Calculated properties

chalcopyrite cadmium tin arsenide, +1% uniaxial strain along [110]
functional: LDA
frequency of the lowest Γ-point optical mode (negative values denote imaginary frequencies): 44.07 1/cm

Co$_{4}$Ir$_{3}$Ni (C222, No. 21)
functional: r2SCAN
frequency of the lowest Γ-point optical mode (negative values denote imaginary frequencies): 83.59 1/cm

ordered Ba$_{0.5}$Sr$_{0.5}$Ag$_{2}$ (Immm, No. 71)
functional: r2SCAN
frequency of the lowest Γ-point optical mode (negative values denote imaginary frequencies): 17.09 1/cm

TiGe2C3 (P63mc)
functional: r2SCAN
frequency of the lowest Γ-point optical mode (negative values denote imaginary frequencies): 56.09 1/cm
average lattice thermal conductivity at 300 K: 103.2 W/(m·K)
phonon thermal conductivity perpendicular to the c-axis at 300 K: 128.5 W/(m·K)
average lattice thermal conductivity of the isotopically pure crystal at 300 K: 193.1 W/(m·K)

ordered Al$_{0.5}$In$_{0.25}$Ga$_{0.25}$As$_{0.25}$Sb$_{0.75}$ (Amm2, No. 38)
functional: vdW-DF2
frequency of the lowest Γ-point optical mode (negative values denote imaginary frequencies): 36.28 1/cm

AsBa$_{3}$Br$_{3}$ (Pm$\bar{3}$m, No. 221)
functional: PET-OMat-S (machine-learned potential)
frequency of the lowest Γ-point optical mode (negative values denote imaginary frequencies): 32.71 1/cm

C15 Cr$_{2}$Nb, +1.2% uniaxial strain along [110]
functional: PBEsol
frequency of the lowest Γ-point optical mode (negative values denote imaginary frequencies): 191.5 1/cm

Al$_{3}$As$_{2}$CuSe$_{2}$ (P$\bar{4}$m2, No. 115)
functional: r2SCAN
frequency of the lowest Γ-point optical mode (negative values denote imaginary frequencies): 61.35 1/cm
average lattice thermal conductivity at 300 K: 10.59 W/(m·K)
phonon thermal conductivity perpendicular to the c-axis at 300 K: 12.66 W/(m·K)
lattice contribution to the c-axis thermal conductivity at 300 K: 6.440 W/(m·K)
average lattice thermal conductivity of the isotopically pure crystal at 300 K: 10.74 W/(m·K)

Ag$_{8}$F$_{6}$S (R$\bar{3}$, No. 148)
functional: r2SCAN
frequency of the lowest Γ-point optical mode (negative values denote imaginary frequencies): 26.80 1/cm

As$_{2}$BaCdSr (Cmc2$_{1}$, No. 36)
functional: HSEsol
frequency of the lowest Γ-point optical mode (negative values denote imaginary frequencies): 63.47 1/cm

As$_{2}$In$_{4}$NP (I$\bar{4}$, No. 82)
functional: r2SCAN
frequency of the lowest Γ-point optical mode (negative values denote imaginary frequencies): 62.10 1/cm

ordered In$_{0.5}$Ga$_{0.25}$Al$_{0.25}$Sb (P3m1, No. 156)
functional: r2SCAN
frequency of the lowest Γ-point optical mode (negative values denote imaginary frequencies): 30.52 1/cm

RhTaZr$_{2}$ (P4/mmm, No. 123)
functional: PET-OMat-S (machine-learned potential)
frequency of the lowest Γ-point optical mode (negative values denote imaginary frequencies): 107.9 1/cm

A15 SbV$_{3}$
functional: PBEsol
frequency of the lowest Γ-point optical mode (negative values denote imaginary frequencies): 110.5 1/cm

indium sulfide (In$_{2}$S$_{3}$) (C2/c, No. 15)
functional: PBEsol
frequency of the lowest Γ-point optical mode (negative values denote imaginary frequencies): -45.13 1/cm

CdLa$_{6}$SiZn$_{4}$ (Cmmm, No. 65)
functional: PBEsol
frequency of the lowest Γ-point optical mode (negative values denote imaginary frequencies): 23.06 1/cm